First-principles data

We ran r²SCAN+rVV10 on CsRbPbS2 (C2/m) and found that its conventional cell volume is 820.8 Å³ and its number of formula units Z is 4.
When Ca2MgCu2 (Immm, no. 71) is calculated with BEEF-vdW, the unit cell volume is 239.8 Å³ and the number of formula units Z is 2.
When PbMg(TeO3)2 (P-3m1) is calculated with r²SCAN, the volume of the conventional unit cell (10 atoms) is 187.3 Å³ and the volume per atom is 18.73 Å³.
When CaMg2InO (P4/mmm, no. 123) is calculated with r²SCAN, the unit cell volume is 92.78 Å³ and the number of formula units Z is 1.
We ran HSE06 on In2Sb (P63/mmc, no. 194) and found that its unit cell volume (Z = 2) is 162.5 Å³ and its volume per atom is 27.08 Å³.
We ran r²SCAN+U on Sr3Mn2NbO9 (P-3m1, no. 164) and found that its unit cell volume (15 atoms) is 179.6 Å³.
We ran r²SCAN on Sr8Rh3Ag2 (Cmmm, no. 65) and found that its volume of the conventional unit cell (Z = 2) is 844.2 Å³.
We ran LDA on BaTiN2 (I-42d) and found that its unit-cell volume is 258.7 Å³ and its number of formula units Z is 4.
We ran PET-OMAD-S (machine-learned potential) on Ni2PtTe6 (R-3) and found that its conventional cell volume (hexagonal axes) is 614.0 Å³ and its number of atoms in the cell is 27.
We ran HISS on Mn4AuC2As (P-6m2, no. 187) (remark: doubtful) and found that its cell volume V is 110.3 Å³ and its number of formula units Z is 1.
When CsCl-type TiCo is calculated with optB86b-vdW, the unit-cell volume (2 atoms) is 25.86 Å³.
We ran r²SCAN on PbCdSnSe3 (Imm2) and found that its unit cell volume is 320.6 Å³ and its number of formula units Z is 2.
We ran MEAM (force field) on Ni3Fe2Co (Cm, no. 8) and found that its unit cell volume (Z = 2) is 136.3 Å³.
We ran r²SCAN on HgSnF6 (R-3, no. 148) and found that its cell volume (hexagonal axes) is 364.8 Å³ and its number of atoms in the cell is 24.
We ran PBEsol on Pb2ScTaO6 (lead scandium tantalate) (Pmm2, no. 25) and found that its unit cell volume is 135.7 Å³ and its number of formula units Z is 1.
When Sn2LaBi3Pb2O12 (R3, no. 146) is calculated with PBEsol, the cell volume V (hexagonal axes) is 953.7 Å³ and the number of formula units Z is 3.